We ran MACE-MPA-0 (machine-learned potential) on CaZnAg4 (F-43m) and found that its Voigt–Reuss–Hill shear modulus is 14.51 GPa, its aggregate Young's modulus Y (VRH) is 40.23 GPa, its elastic tensor component C11 is 74.74 GPa, its elastic tensor component C12 is 51.52 GPa, its elastic tensor component C44 is 16.83 GPa and its polycrystalline Poisson's ratio ν (Hill average) is 0.387.
When Sc4Si2N (I4/mmm) is calculated with PET-OMat-S (machine-learned potential), the Voigt–Reuss–Hill shear modulus is 59.91 GPa, the aggregate Young's modulus Y (VRH) is 149.2 GPa, the elastic tensor component C11 is 216.2 GPa, the elastic tensor component C12 is 29.39 GPa, the elastic tensor component C13 is 49.10 GPa and the elastic tensor component C33 is 190.2 GPa.
When PdAgZnIn (F-43m) is calculated with PET-OMAD-S (machine-learned potential), the Voigt–Reuss–Hill shear modulus is 21.75 GPa, the aggregate Young's modulus Y (VRH) is 61.39 GPa, the elastic tensor component C11 is 123.7 GPa, the elastic tensor component C12 is 111.4 GPa, the elastic tensor component C44 is 47.10 GPa and the polycrystalline Poisson's ratio ν (Hill average) is 0.411.
When ZnHgSe2 (Cm) is calculated with Stillinger-Weber (force field), the Voigt–Reuss–Hill shear modulus is 22.41 GPa, the aggregate Young's modulus Y (VRH) is 59.61 GPa, the maximum zone-centre vibrational frequency of the computational cell is 313.8 cm-1, the mixing energy relative to ZnSe and HgSe in the P63mc structure is 15.83 meV/atom, the polycrystalline Poisson's ratio ν (Hill average) is 0.330 and the polycrystalline longitudinal sound velocity is 3.566 km s⁻¹.
When MnRhPdGa (F-43m) is calculated with DFT (r2SCAN) (remark: doubtful: the cell is unstable against strain in DFT), the Voigt–Reuss–Hill shear modulus is 36.07 GPa, the aggregate Young's modulus Y (VRH) is 101.3 GPa, the elastic tensor component C11 is 183.5 GPa, the elastic tensor component C12 is 173.6 GPa, the elastic tensor component C44 is 97.83 GPa and the polycrystalline Poisson's ratio ν (Hill average) is 0.405.
We ran optPBE-vdW on CaCd2AsSb (P3m1) and found that its Voigt–Reuss–Hill shear modulus is 22.08 GPa, its aggregate Young's modulus Y (VRH) is 56.65 GPa, its elastic tensor component C11 is 79.45 GPa, its elastic tensor component C12 is 32.36 GPa, its elastic tensor component C13 is 25.02 GPa and its elastic tensor component C33 is 69.57 GPa.
We ran PET-OMAD-S (machine-learned potential) on Ga2In3BAsSb5 (Pmm2) and found that its Voigt–Reuss–Hill shear modulus is 23.62 GPa, its aggregate Young's modulus Y (VRH) is 61.38 GPa, its maximum zone-centre vibrational frequency of the computational cell is 494.6 cm-1, its mixing energy relative to Ga2B4AsSb5 and Ga2In4AsSb5 in the Pmm2 structure is 52.49 meV/atom, its polycrystalline Poisson's ratio ν (Hill average) is 0.299 and its hardness (Vickers, empirical estimate) is 3.567 GPa.
When Hg3S2Se (P63mc) is calculated with PET-OMat-S (machine-learned potential), the Voigt–Reuss–Hill shear modulus is 15.29 GPa, the aggregate Young's modulus Y (VRH) is 41.22 GPa, the elastic tensor component C11 is 65.36 GPa, the elastic tensor component C12 is 36.58 GPa, the elastic tensor component C13 is 31.57 GPa and the elastic tensor component C33 is 76.85 GPa.
We ran PET-OMAD-S (machine-learned potential) on BaInCuS3 (Cmcm) and found that its Voigt–Reuss–Hill shear modulus is 24.28 GPa, its aggregate Young's modulus Y (VRH) is 63.67 GPa, its polycrystalline Poisson's ratio ν (Hill average) is 0.311, its polycrystalline longitudinal sound velocity is 4.082 km s⁻¹, its polycrystalline transverse sound velocity is 2.138 km s⁻¹ and its Debye temperature from elastic wave velocities is 256.2 K.
When TaMoV2C2 (Pm) is calculated with PET-OMat-S (machine-learned potential), the Voigt–Reuss–Hill shear modulus is 116.5 GPa, the aggregate Young's modulus Y (VRH) is 302.5 GPa, the maximum zone-centre vibrational frequency of the computational cell is 707.4 cm-1, the polycrystalline Poisson's ratio ν (Hill average) is 0.298, the polycrystalline longitudinal sound velocity is 6.634 km s⁻¹ and the polycrystalline transverse sound velocity is 3.560 km s⁻¹.
We ran PET-MAD-S 1.6 (machine-learned potential) on Sr2HgSn (P4/mmm) and found that its Voigt–Reuss–Hill shear modulus is 36.00 GPa, its aggregate Young's modulus Y (VRH) is 83.20 GPa, its elastic tensor component C11 is 90.39 GPa, its elastic tensor component C12 is 20.53 GPa, its elastic tensor component C13 is 7.73 GPa and its elastic tensor component C33 is 109.7 GPa.
We ran PET-OMat-S (machine-learned potential) on W5Al (P4/mmm) and found that its Voigt–Reuss–Hill shear modulus is 98.60 GPa, its aggregate Young's modulus Y (VRH) is 261.6 GPa, its elastic tensor component C11 is 358.0 GPa, its elastic tensor component C12 is 196.8 GPa, its elastic tensor component C13 is 198.0 GPa and its elastic tensor component C33 is 362.4 GPa.
We ran PET-OMat-S (machine-learned potential) on Ga2Al4N3As3 (P3m1) and found that its Voigt–Reuss–Hill shear modulus is 41.22 GPa, its aggregate Young's modulus Y (VRH) is 107.1 GPa, its elastic tensor component C11 is 128.3 GPa, its elastic tensor component C12 is 51.18 GPa, its elastic tensor component C13 is 67.14 GPa and its elastic tensor component C33 is 194.3 GPa.
We ran PET-MAD-S 1.6 (machine-learned potential) on HfZrGe4 (Amm2) (superlattice with 1/1 periodicity) and found that its Voigt–Reuss–Hill shear modulus is 68.24 GPa, its aggregate Young's modulus Y (VRH) is 167.8 GPa, its maximum zone-centre vibrational frequency of the computational cell is 245.1 cm-1, its polycrystalline Poisson's ratio ν (Hill average) is 0.229, its polycrystalline longitudinal sound velocity is 4.752 km s⁻¹ and its polycrystalline transverse sound velocity is 2.817 km s⁻¹.
We ran PET-OMAD-S (machine-learned potential) on ZrPdPtSi2 (I-4m2) and found that its Voigt–Reuss–Hill shear modulus is 60.18 GPa, its aggregate Young's modulus Y (VRH) is 162.1 GPa, its elastic tensor component C11 is 233.1 GPa, its elastic tensor component C12 is 124.5 GPa, its elastic tensor component C13 is 150.6 GPa and its elastic tensor component C33 is 295.1 GPa.
We ran MACE-MPA-0 (machine-learned potential) on Ti3Ni2Zn3 (P-62m) and found that its Voigt–Reuss–Hill shear modulus is 45.08 GPa, its aggregate Young's modulus Y (VRH) is 119.6 GPa, its elastic tensor component C11 is 180.1 GPa, its elastic tensor component C12 is 87.23 GPa, its elastic tensor component C13 is 92.07 GPa and its elastic tensor component C33 is 141.4 GPa.